DFT results

When LaNi2Si2 in I4/mmm is calculated with GGA-PBEsol, the phonon resistivity ρph perpendicular to c at room temperature is 32.45 micro-ohm cm, the c-axis resistivity due to electron-phonon scattering at room temperature is 18.19 micro-ohm cm, the EPC constant λ is 0.457 and the mean free path of electrons at room temperature is 5.390 nm.